DFT results

Rb₂CuF₅ [P4/mmm, no. 123] by r2SCAN+rVV10 (remark: not the ground state) → net magnetization 0.24 μB per atom
PtCo₂PdNi₄ [Pmmm, no. 47] by r²SCAN → net magnetization 0.97 μB per atom
Co2Rh3Pt4 [C2/m] by r²SCAN → net magnetization 0.95 μB per atom
CrTaTe₄ [C2/m, no. 12] by r2SCAN+rVV10 → net magnetization 0.00 μB per atom
MoSe₆ICl₆ [P-1, no. 2] by r2SCAN+U+rVV10 → net magnetization 0.07 μB per atom
MgCd4Se5 [I-4] by r2SCAN+rVV10 → net magnetization 0.00 μB per atom
KNpO₃ [Pnma, no. 62] by r²SCAN → net magnetization 0.40 μB per atom
CoPt₂Ni₅ [I4/mmm, no. 139], -1.5% strain applied along the [001] axis by r2SCAN+SOC → net magnetization 0.75 μB per atom
Ca₃Pd₂ [R-3, no. 148] by r²SCAN → net magnetization 0.00 μB per atom
Na₃Ba₂US₆ [C2/m, no. 12] by r2SCAN+rVV10 → net magnetization 0.00 μB per atom
NbMn₂Ga [Fm-3m, no. 225] by r2SCAN+rVV10 → net magnetization 1.37 μB per atom
hexagonal MnNiGa [P63/mmc] by r²SCAN → net magnetization 1.33 μB per atom
TaVMoO6 [P-31c] by r2SCAN+U → net magnetization 0.44 μB per atom
MgCoAs [Pnma, no. 62], (110)-oriented surface, 5.0 Å thin film by r2SCAN+rVV10 → net magnetization 0.46 μB per atom
theta-aluminium oxide by r²SCAN → net magnetization 0.00 μB per atom
MgAl2Si2O8 [P-1] by r2SCAN+rVV10 → net magnetization 0.00 μB per atom